Computed values

| formula | space group | method | result |
|---|---|---|---|
| InGa3Te4 | R3m, No. 160 | r2SCAN+D3(BJ) | cell volume V (hexagonal axes, 24 atoms) 761.7 Å³ |
| ErOF (erbium oxyfluoride) | P4/nmm, No. 129 | MACE-MPA-0 (machine-learned potential) | cell volume V 69.29 Å³; number of atoms in the cell 6 |